Computed values

According to SG4, tetragonal PdNbTa (P4/nmm, #129) has a unit cell volume (6 atoms) of 99.42 Å³.
According to PET-OMat-S (machine-learned potential), orthorhombic In₂Fe₃Si₄ (Cmcm, #63) has a unit cell volume of 510.8 Å³, a number of atoms in the cell of 36 and a volume per atom of 14.19 Å³.
According to r2SCAN meta-GGA, orthorhombic lanthanum monogermanide (Pnma, #62) has a unit cell volume (Z = 4) of 216.0 Å³.
According to r2SCAN meta-GGA, Fe2CoNi2 (R-3m) has a unit cell volume (hexagonal axes) of 167.1 Å³ and a number of atoms in the cell of 15.
At the r2SCAN meta-GGA level, tetragonal RhW₄Ta₅ (P4/mmm, #123) shows a unit cell volume of 166.4 Å³ and a number of formula units Z of 1.
According to vdW-DF3-opt1, NiAgSn (I4/mmm) has a unit cell volume (12 atoms) of 206.2 Å³.
According to GGA-PBEsol, monoclinic Al₆Se₇ (P2₁/m, #11) has a unit cell volume (26 atoms) of 536.1 Å³.
According to MACE-MPA-0 (machine-learned potential), KNa2AgO2 (I4/mmm) has a unit cell volume of 221.8 Å³, a number of atoms in the cell of 12 and a volume per atom of 18.49 Å³.
According to r2SCAN meta-GGA, tetragonal MoTi₄C₄ (I4/m, #87) has a unit cell volume of 200.9 Å³ and a number of atoms in the cell of 18.
According to r2SCAN meta-GGA, CsCl-type LiMg has a unit cell volume of 40.31 Å³ and a number of atoms in the cell of 2.
At the r2SCAN meta-GGA level, tetragonal TiCu₂Au₂S₄ (I4̄2m, #121) shows a unit cell volume (Z = 2) of 349.7 Å³ and a volume per atom of 19.43 Å³.
According to r²SCAN+U, tetragonal AlFeNiO₄ (P4₁22, #91) has a unit cell volume (Z = 4) of 278.0 Å³.
At the PBEsol+D3 level, matlockite-type BaFI shows a unit cell volume of 163.9 Å³, a number of formula units Z of 2 and a volume per atom of 27.32 Å³.
At the r²SCAN+rVV10 level, orthorhombic La₃SiTe₂ (Fddd, #70) shows a unit cell volume (Z = 16) of 3149 Å³ and a volume per atom of 32.80 Å³.
At the PET-OMat (a learned potential that was trained on PBE), at its own relaxed structure and not DFT's level, monoclinic boron carbide (Cm, #8) shows a unit cell volume of 218.1 Å³ and a number of atoms in the cell of 30.
At the optB88-vdW level, orthorhombic SrPbBa₂O₄ (Cmmm, #65) shows a unit cell volume of 313.6 Å³ and a number of formula units Z of 2.
At the GGA-PBEsol level, rhombohedral Al₃InO₆ (R3̄, #148) shows a unit cell volume (hexagonal axes, 30 atoms) of 303.5 Å³.
At the GGA-PBE level, CaOsO3 (I4/mcm) shows a unit cell volume of 240.9 Å³ and a number of formula units Z of 4.
According to PET-OMAD-S (machine-learned potential), tetragonal Zn₄SeTe₃ (P4̄m2, #115) has a unit cell volume of 212.3 Å³ and a number of formula units Z of 1.
At the HSE06 hybrid DFT level, hexagonal AgYSi (P6₃/mmc, #194) shows a unit cell volume of 124.3 Å³, a number of formula units Z of 2 and a volume per atom of 20.72 Å³.
According to r²SCAN+rVV10, monoclinic TaCuRb₂S₄ (C2, #5) has a unit cell volume (Z = 6) of 1317 Å³ and a volume per atom of 27.44 Å³.
According to r²SCAN+rVV10, orthorhombic VLi₂I₄ (Cmmm, #65) has a unit cell volume of 408.5 Å³ and a number of formula units Z of 2.
At the r2SCAN meta-GGA level, hexagonal Pd₃Ti (P6₃/mmc, #194) shows a unit cell volume of 118.2 Å³ and a number of atoms in the cell of 8.
According to PET-OMat-S (machine-learned potential), orthorhombic lanthanum yttrium oxide (Imma, #74) has a unit cell volume of 313.8 Å³ and a number of atoms in the cell of 20.
According to GGA-PBEsol, Hg2Zn3S2Te3 (R3m) has a unit cell volume (hexagonal axes) of 804.1 Å³ and a number of formula units Z of 3.
At the r2SCAN meta-GGA level, monoclinic OsMgNdPbO₆ (P2₁, #4) shows a unit cell volume (Z = 2) of 247.8 Å³.
According to r²SCAN+U, trigonal Co₃Ba₃O₈ (P3̄m1, #164) has a unit cell volume of 208.6 Å³ and a number of atoms in the cell of 14.
At the HSE06 hybrid DFT level, B2SbAs (I-42d) shows a unit cell volume (Z = 4) of 249.4 Å³.
According to HSE06 hybrid DFT, trigonal B₂Al₄Sb₅As (P3m1, #156) has a unit cell volume (Z = 1) of 292.9 Å³.
According to MACE-MPA-0 (machine-learned potential), Sr3Ru2O7 (I4/mmm) has a unit cell volume (Z = 2) of 324.0 Å³ and a volume per atom of 13.50 Å³.
At the GGA-PBEsol level, trigonal PtTiRb₄F₁₂ (P3̄m1, #164) shows a unit cell volume (18 atoms) of 289.6 Å³.
According to r2SCAN meta-GGA, tetragonal RhAcGe₃ (I4mm, #107) has a unit cell volume of 207.1 Å³ and a number of formula units Z of 2.